Task: estimate the r²SCAN+rVV10 result for monoclinic Be3ZnSTe2Se (space group Cm, #8).
Answer: ΔEf -0.69 eV atom⁻¹

Task: estimate the r²SCAN+U result for monoclinic Nd3Fe4O12 (space group Pm, #6).
Answer: ΔEf -2.35 eV atom⁻¹

Task: estimate the GGA-PBE result for monoclinic Tl2TeCl6 (space group P2_1/c, #14).
Answer: ΔEf -0.88 eV atom⁻¹

Task: estimate the r²SCAN result for orthorhombic KHoTi2O6 (space group Pmn2_1, #31).
Answer: ΔEf -3.29 eV atom⁻¹

Task: estimate the r²SCAN result for rhombohedral PtB2 (space group R-3m, #166).
Answer: ΔEf 0.32 eV atom⁻¹

Q: What does r²SCAN+rVV10 give for monoclinic AcGaN (space group C2/m, #12)?
A: The ΔEf is -0.89 eV atom⁻¹.

Task: estimate the r²SCAN+rVV10 result for orthorhombic K3Pd2AuH7 (space group Pmmm, #47).
Answer: ΔEf -0.24 eV atom⁻¹

Task: estimate the LDA result for tetragonal ScCu2Si2 (space group I4/mmm, #139).
Answer: ΔEf -0.57 eV atom⁻¹

Q: What does r²SCAN give for chalcopyrite CaGeN2?
A: The ΔEf is -0.80 eV atom⁻¹.

Q: What does r²SCAN give for Ti2SnC MAX phase?
A: The ΔEf is -0.80 eV atom⁻¹.

Q: What does r²SCAN give for theta-TaN?
A: The ΔEf is -1.33 eV atom⁻¹.
As measured, TaN (phase not stated) has a formation enthalpy of -58.2 kcal/mol (298 K).

Task: estimate the GGA-PBEsol result for ζ′-Au5Sn.
Answer: ΔEf -0.06 eV atom⁻¹
Measurements on it find a formation enthalpy of -34.8 kJ/mol (ζ′, hcp).